DFT results

We ran r2SCAN+U+rVV10 on CuIBr (space group P21/c) and found that its N_3d(E_F) of Cu in states/(eV·Cu atom) is 0.69, its N_5p(E_F) of I in states/(eV·I atom) is 0.41 and its N_4p(E_F) of Br in states/(eV·Br atom) is 0.79.
We ran r2SCAN on Mn2NbSi (manganese niobium silicide) (space group Fm-3m) and found that its N_3d(E_F) of Mn in states/(eV·Mn atom) is 0.37, its N_4d(E_F) of Nb in states/(eV·Nb atom) is 0.33 and its N_3p(E_F) of Si in states/(eV·Si atom) is 0.10.
We ran r2SCAN on Ti2V2C3 (titanium vanadium carbide) (space group C2/m) and found that its N_3d(E_F) of Ti in states/(eV·Ti atom) is 0.35, its N_3d(E_F) of V in states/(eV·V atom) is 0.84 and its N_2p(E_F) of C in states/(eV·C atom) is 0.059.
We ran r2SCAN on SrCu4BiP2 (strontium copper bismuth phosphide) (space group P4/mmm) and found that its N_4d(E_F) of Sr in states/(eV·Sr atom) is 0.12, its N_3d(E_F) of Cu in states/(eV·Cu atom) is 0.14, its N_6s(E_F) of Bi in states/(eV·Bi atom) is 0.025, its N_6p(E_F) of Bi in states/(eV·Bi atom) is 0.63 and its N_3p(E_F) of P in states/(eV·P atom) is 0.41.
When YAl8 intermetallic (space group Pnma) is calculated with r2SCAN, the N_4d(E_F) of Y in states/(eV·Y atom) is 0.58 and the N_3p(E_F) of Al in states/(eV·Al atom) is 0.23.
We ran r2SCAN+rVV10 on NiPdSe4 (space group P2/m) and found that its N_3d(E_F) of Ni in states/(eV·Ni atom) is 0.55, its N_4d(E_F) of Pd in states/(eV·Pd atom) is 0.30 and its N_4p(E_F) of Se in states/(eV·Se atom) is 0.39.
When ZrSn3 intermetallic (space group Cmcm) is calculated with r2SCAN, the N_4d(E_F) of Zr in states/(eV·Zr atom) is 0.54, the N_5s(E_F) of Sn in states/(eV·Sn atom) is 0.058 and the N_5p(E_F) of Sn in states/(eV·Sn atom) is 0.17.
We ran r2SCAN on LuNiGe3 (lutetium nickel germanide) (space group Cmmm) and found that its N_5d(E_F) of Lu in states/(eV·Lu atom) is 0.41, its N_4f(E_F) of Lu in states/(eV·Lu atom) is 0.002, its N_3d(E_F) of Ni in states/(eV·Ni atom) is 0.26, its N_4s(E_F) of Ge in states/(eV·Ge atom) is 0.026 and its N_4p(E_F) of Ge in states/(eV·Ge atom) is 0.14.
When AuInGa intermetallic (space group P4/nmm) is calculated with r2SCAN, the N_5d(E_F) of Au in states/(eV·Au atom) is 0.071, the N_5s(E_F) of In in states/(eV·In atom) is 0.072, the N_5p(E_F) of In in states/(eV·In atom) is 0.30, the N_4s(E_F) of Ga in states/(eV·Ga atom) is 0.088 and the N_4p(E_F) of Ga in states/(eV·Ga atom) is 0.29.
We ran r2SCAN on Hf3Pd12Al intermetallic (space group P4/mmm) and found that its N_5d(E_F) of Hf in states/(eV·Hf atom) is 0.15, its N_4d(E_F) of Pd in states/(eV·Pd atom) is 0.035 and its N_3p(E_F) of Al in states/(eV·Al atom) is 0.14.
When VPd9Zn2 intermetallic (space group P4/mmm) is calculated with r2SCAN, the N_3d(E_F) of V in states/(eV·V atom) is 1.11, the N_4d(E_F) of Pd in states/(eV·Pd atom) is 0.85 and the N_3d(E_F) of Zn in states/(eV·Zn atom) is 0.010.
We ran r2SCAN on Rh2AuBe3 intermetallic (space group P4/mmm) and found that its N_4d(E_F) of Rh in states/(eV·Rh atom) is 0.27 and its N_5d(E_F) of Au in states/(eV·Au atom) is 0.081.
We ran r2SCAN on CaPt2ZnSi2 (space group P-3m1) and found that its N_3d(E_F) of Ca in states/(eV·Ca atom) is 0.23, its N_5d(E_F) of Pt in states/(eV·Pt atom) is 0.19, its N_3d(E_F) of Zn in states/(eV·Zn atom) is 0.016 and its N_3p(E_F) of Si in states/(eV·Si atom) is 0.36.
We ran r2SCAN on CaNiIn4 intermetallic (space group Pmma) and found that its N_3d(E_F) of Ca in states/(eV·Ca atom) is 0.25, its N_3d(E_F) of Ni in states/(eV·Ni atom) is 0.54, its N_5s(E_F) of In in states/(eV·In atom) is 0.12 and its N_5p(E_F) of In in states/(eV·In atom) is 0.20.
We ran r2SCAN on MnP-type WP (space group Pnma) and found that its N_5d(E_F) of W in states/(eV·W atom) is 0.59 and its N_3p(E_F) of P in states/(eV·P atom) is 0.075.
When Ru3S8 (space group R-3) is calculated with r2SCAN, the N_4d(E_F) of Ru in states/(eV·Ru atom) is 0.80 and the N_3p(E_F) of S in states/(eV·S atom) is 0.34.